{"formula": "chalcopyrite AgGaSe2", "sg": "I-42d", "xc": "DFT-PBE", "total magnetic moment per formula unit [Bohr magnetons]": 0.00}
{"formula": "Fe3Pt", "sg": "P4/mmm", "xc": "DFT-PBEsol", "total magnetic moment per formula unit [Bohr magnetons]": 8.60}
{"formula": "NaBaTaReO6", "sg": "F-43m", "xc": "DFT-HSE06", "total magnetic moment per formula unit [Bohr magnetons]": 0.00}
{"formula": "Ag16In8Al8OSe31", "sg": "P1", "xc": "HSEsol", "total magnetic moment per formula unit [Bohr magnetons]": 0.00}
{"formula": "KHgCdGaPo4", "sg": "I-4", "xc": "HSE06+D3", "total magnetic moment per formula unit [Bohr magnetons]": 0.00}
{"formula": "Sc3Tc", "sg": "P6_3/mmc", "xc": "r2SCAN+rVV10", "total magnetic moment per formula unit [Bohr magnetons]": 0.00}
{"formula": "TiRuTeO7", "sg": "P6_3mc", "xc": "r2SCAN+rVV10", "total magnetic moment per formula unit [Bohr magnetons]": 0.00}
{"formula": "ReWSe2Te2", "sg": "P3m1", "xc": "HISS", "remark": "another spin order may be lower", "total magnetic moment per formula unit [Bohr magnetons]": 1.00}
{"formula": "WVS3Te", "sg": "P3m1", "xc": "rVV10", "remark": "another spin order may be lower", "total magnetic moment per formula unit [Bohr magnetons]": 0.80}
{"formula": "PbIBr", "sg": "P-3m1", "xc": "r2SCAN+rVV10", "total magnetic moment per formula unit [Bohr magnetons]": 0.00}
{"formula": "Rh2Sn3", "sg": "P6_3/mmc", "xc": "DFT-r2SCAN", "total magnetic moment per formula unit [Bohr magnetons]": 0.00}
{"formula": "MgV2O4", "sg": "I4_1/amd", "xc": "PBEsol+SOC", "total magnetic moment per formula unit [Bohr magnetons]": 0.00}
{"formula": "Sr2InO(OH)3", "sg": "P3m1", "xc": "DFT-r2SCAN", "total magnetic moment per formula unit [Bohr magnetons]": 0.00}
{"formula": "BaCo4Pt2", "sg": "P-3", "xc": "DFT-r2SCAN", "remark": "the magnetic order is undecided", "total magnetic moment per formula unit [Bohr magnetons]": 7.4}
{"formula": "C15 LuFe2", "sg": "Fd-3m", "xc": "DFT-PBE", "total magnetic moment per formula unit [Bohr magnetons]": 3.04}
{"formula": "GaCrSe3", "sg": "Fddd", "xc": "DFT-PBE", "total magnetic moment per formula unit [Bohr magnetons]": 0.00}
{"formula": "ScIrSn4", "sg": "P4/nbm", "xc": "DFT-r2SCAN", "total magnetic moment per formula unit [Bohr magnetons]": 0.00}
{"formula": "Li4AgAlAs2Se", "sg": "Cccm", "xc": "DFT-HSE06", "total magnetic moment per formula unit [Bohr magnetons]": 0.00}
{"formula": "Cr2OSI2", "sg": "Pmm2", "xc": "SCAN", "remark": "another spin order may be lower", "total magnetic moment per formula unit [Bohr magnetons]": 6.0}
{"formula": "YAs", "sg": "F-43m", "xc": "r2SCAN+rVV10", "total magnetic moment per formula unit [Bohr magnetons]": 0.00}
{"formula": "CsK(ClO4)2", "sg": "R-3m", "xc": "DFT-HSE06", "total magnetic moment per formula unit [Bohr magnetons]": 0.00}
{"formula": "RuSe2", "sg": "P2_1/m", "xc": "r2SCAN+rVV10", "total magnetic moment per formula unit [Bohr magnetons]": 0.00}
{"formula": "LiPa2UO8", "sg": "F222", "xc": "DFT-r2SCAN", "total magnetic moment per formula unit [Bohr magnetons]": 1.00}
{"formula": "GdYNi4", "sg": "F-43m", "xc": "DFT-r2SCAN", "total magnetic moment per formula unit [Bohr magnetons]": 7.04}